DFT results

Hf2Mo2TiO10 (R3m) by CHGNet 0.3.0 (machine-learned potential) → lowest optical phonon at the zone centre (negative if imaginary) -83.96 cm⁻¹
YZnNiPb2 (I-4m2) by DFT (PBEsol) → lowest optical phonon at the zone centre (negative if imaginary) -61.62 cm⁻¹
Nb2O5 (C2/m), +1.6% uniaxial strain along [100], other dimensions held by DFT (PBEsol) → lowest optical phonon at the zone centre (negative if imaginary) 106.4 cm⁻¹, mean electronic relative permittivity 4.265, long-wavelength refractive index (mean over directions) 2.065 [experiment: unstrained Nb2O5 (B, C2/c): refractive index = 2.64 (at 632.8 nm)]
In$_4$AlGaP$_2$As$_4$ (Cm, no. 8), +1.5% biaxial strain in the (001) plane, other dimensions held by DFT (PBEsol) → lowest optical phonon at the zone centre (negative if imaginary) 44.00 cm⁻¹
Ta$_2$Al$_3$Pb (Fmmm, no. 69) by optB88-vdW → lowest optical phonon at the zone centre (negative if imaginary) -28.01 cm⁻¹
MgCd$_3$Te$_3$Se (R3m, no. 160) by r2SCAN meta-GGA → lowest optical phonon at the zone centre (negative if imaginary) 37.22 cm⁻¹, mean electronic relative permittivity 6.525, long-wavelength refractive index (mean over directions) 2.554
ordered MgSe$_{0.8}$Te$_{0.2}$ (R3m, no. 160) by r2SCAN meta-GGA → lowest optical phonon at the zone centre (negative if imaginary) 31.79 cm⁻¹
MnRh2Ga (Fm-3m), +1.5% uniaxial strain along [001], other dimensions held by DFT (PBEsol) → lowest optical phonon at the zone centre (negative if imaginary) 177.2 cm⁻¹
Sb$_2$Se$_2$Te (R$\bar{3}$m, no. 166) by MACE-MPA-0+D3(BJ) (machine-learned potential) → lowest optical phonon at the zone centre (negative if imaginary) 61.17 cm⁻¹
VCoGe (P63/mmc), -2.4% biaxial strain in the (0001) plane by DFT-LDA → lowest optical phonon at the zone centre (negative if imaginary) -92.22 cm⁻¹
La$_2$NiCu (Amm2, no. 38) by HSE06 hybrid DFT → lowest optical phonon at the zone centre (negative if imaginary) 65.58 cm⁻¹
L12 TiPd$_3$ (Pm$\bar{3}$m, no. 221) by HISS → lowest optical phonon at the zone centre (negative if imaginary) 124.6 cm⁻¹
Sc4ZrCd5 (P4/mmm) by HSE06 hybrid DFT → lowest optical phonon at the zone centre (negative if imaginary) 57.57 cm⁻¹
CoZnSi (P2$_1$/m, no. 11) by MACE-MPA-0 (machine-learned potential) → lowest optical phonon at the zone centre (negative if imaginary) 97.86 cm⁻¹
Ca$_4$YScS$_6$ (C2/m, no. 12), on the lattice of Ca4YScSe6 by r2SCAN meta-GGA → lowest optical phonon at the zone centre (negative if imaginary) 99.98 cm⁻¹
YAuSi (P6$_3$mc, no. 186) by MACE-MPA-0 (machine-learned potential) → lowest optical phonon at the zone centre (negative if imaginary) 65.09 cm⁻¹
Fr$_2$KAsH$_2$F$_4$ (I4/mmm, no. 139) by DFT (PBEsol) → lowest optical phonon at the zone centre (negative if imaginary) -50.68 cm⁻¹, mean electronic relative permittivity 3.420, long-wavelength refractive index (mean over directions) 1.849, birefringence (extraordinary less ordinary index) 0.280
In5P2As3 (Cm) by DFT (PBEsol) → lowest optical phonon at the zone centre (negative if imaginary) 47.60 cm⁻¹
K$_2$SrSnS$_4$ (I$\bar{4}$2m, no. 121), -3% biaxial strain in the (001) plane by r2SCAN meta-GGA → lowest optical phonon at the zone centre (negative if imaginary) 72.55 cm⁻¹, mean electronic relative permittivity 4.381, long-wavelength refractive index (mean over directions) 2.093, birefringence (extraordinary less ordinary index) 0.074
Mg$_2$Cd$_2$ZnTe$_5$ (R3m, no. 160) by r2SCAN meta-GGA → lowest optical phonon at the zone centre (negative if imaginary) 21.67 cm⁻¹, mean electronic relative permittivity 6.464, long-wavelength refractive index (mean over directions) 2.542
SrMg$_2$Si$_2$O$_7$ (Imm2, no. 44) by r2SCAN meta-GGA → lowest optical phonon at the zone centre (negative if imaginary) 118.7 cm⁻¹, mean electronic relative permittivity 2.993, long-wavelength refractive index (mean over directions) 1.730
BaSrCa2Ge2 (Pmn21) by DFT (PBEsol) → lowest optical phonon at the zone centre (negative if imaginary) 55.79 cm⁻¹
Pb$_3$SeTe$_2$ (Immm, no. 71), on the lattice of Ba3SeTe2 by DFT (PBEsol) → lowest optical phonon at the zone centre (negative if imaginary) -79.15 cm⁻¹
Sr$_4$SnS$_5$ (R$\bar{3}$m, no. 166) by PBEsol0 → lowest optical phonon at the zone centre (negative if imaginary) 25.42 cm⁻¹
Pd$_2$Ga$_2$Al (P$\bar{3}$m1, no. 164) by DFT (PBEsol) → lowest optical phonon at the zone centre (negative if imaginary) 115.8 cm⁻¹, resistivity from phonons at 300 K (in the basal plane) 9.031 μΩ cm, resistivity from phonons at 300 K (along c) 11.71 μΩ cm, electron-phonon coupling constant λ 0.278, electrons' mean free path at 300 K 15.32 nm
HfFeIrAl (F$\bar{4}$3m, no. 216) by DFT (PBEsol) → lowest optical phonon at the zone centre (negative if imaginary) 184.0 cm⁻¹
Sn$_3$NbGa$_2$N$_2$ (P3m1, no. 156) by SevenNet-0 (machine-learned potential) → lowest optical phonon at the zone centre (negative if imaginary) -30.99 cm⁻¹
Al$_2$SSe$_2$ (Imm2, no. 44) by PET-OMAD-S+D3(BJ) (machine-learned potential) → lowest optical phonon at the zone centre (negative if imaginary) 71.63 cm⁻¹
CuZn3Te4 (P-43m), -1% biaxial strain in the (110) plane by DFT (PBEsol) → lowest optical phonon at the zone centre (negative if imaginary) 53.73 cm⁻¹
stannite Cu$_2$MgSnS$_4$ by DFT (PBEsol) → lowest optical phonon at the zone centre (negative if imaginary) 70.92 cm⁻¹
AlMo$_5$ (Cmmm, no. 65) by EAM (force field) → lowest optical phonon at the zone centre (negative if imaginary) 126.3 cm⁻¹
Fe$_6$Sc$_2$N (P4/mmm, no. 123) by PET-OMat-S (machine-learned potential) → lowest optical phonon at the zone centre (negative if imaginary) 121.5 cm⁻¹